Calculations on monoclinic calcium zinc oxide Ca₅ZnO₆ (C2/m) with r2SCAN yield a unit cell volume (Z = 2) of 313.6 Å³ and a volume per atom of 13.07 Å³.
With PBEsol, we obtain for InPbS2 (P4/mmm) a unit cell volume (Z = 1) of 95.44 Å³.